Simulation summary

Q: What does Boltzmann equation in PET-MAD, on a structure that the potential relaxed and DFT didn't, with Ag's mass set to 30 give for MgAgP [F-43m, No. 216] (temperature: 300, mass of: Ag, mass: 30.0)?
A: The average lattice thermal conductivity at 300 K from the Boltzmann transport equation (machine-learned potential, mass of one element changed) is 5.30 W m⁻¹ K⁻¹, the lattice thermal conductivity along the most conductive direction at 300 K from the Boltzmann transport equation (machine-learned potential, atomic mass of one element changed) is 5.30 W m⁻¹ K⁻¹, the smallest principal value of the MLIP-based BTE lattice thermal conductivity tensor at 300 K with the mass of one element artificially altered is 5.30 W m⁻¹ K⁻¹, the κL,max/κL,min at 300 K with the mass of one element altered (MLIP, BTE) is 1.00, the average isotopically pure lattice thermal conductivity at 300 K (BTE, machine-learning potential, atomic mass of one element changed) is 5.32 W m⁻¹ K⁻¹ and the average fractional linewidth Γ/ω at T = 300 K from the ML-potential phonon BTE with a fictitious mass for one atomic species is 3.57 %.